DFT (PBE) run on Sc4MnSi4 [C2/m] finished: cell volume (Z = 4) = 627.1 Å³